[r²SCAN] Cu6FeGeS8 in F-43m: formation energy = -0.42 eV/atom
[r2SCAN+rVV10] C14H13N3O3 in Cc: formation energy = -0.15 eV/atom
[r²SCAN] Cd4SeS3 in Pmn21: density = 4.95 g/cm³, energy above competing phases = 2 meV/atom, cohesive energy = 2.76 eV/atom
[r²SCAN] amorphous Sn41Al30Ga29 oxide (remark: a learned potential made the glass): static dielectric constant = 12.026
[r²SCAN] Zr5Ga2C3 in R-3m: resistivity times mean free path along worst axis = 91.1 ×10⁻¹⁶ Ω m²
[r²SCAN] ScIrO4 in P21/c: calculated band gap = 0.25 eV
[r2SCAN+U] PbCo2SbO6 in R3: formation energy = -1.41 eV/atom
[r²SCAN] Sc2Pd2Al in C2/c: nearest neighbours (Pd–Al) = 2.54 Å, nearest neighbours (Sc–Pd) = 2.74 Å
[r2SCAN+rVV10] PbBOF3 in P21/c: electron density of states mass = 0.95 m_e, effective density of conduction states at 300 K = 2.3e+19 per cm³, distance to the next conduction band = 0.11 eV, hole mass = 2.7 m_e, hole density of states mass = 4.4 m_e, effective density of valence states at 300 K = 2.3e+20 per cm³
[r2SCAN+rVV10] cubic HfO2(111) on a hexagonal K3P(0001) substrate: work of separation = 0.338 J/m², shortest distance across = 2.72 Å, interface dipole = 0.682 eV
[GGA-PBEsol] Mo4Ir2PtAg in Pmm2, +1.5% biaxial strain in the (001) plane: calculated band gap = 0.00 eV
[HSE] monoclinic HfO2 in P21/c, hafnium-site lutetium neighboring hafnium-site scandium (LuHf–ScHf) (remark: the host may rearrange around Lu_Hf–Sc_Hf(+1)): transition level above valence band (+1/0) = 0.49 eV, transition level below conduction band (+1/0) = 5.19 eV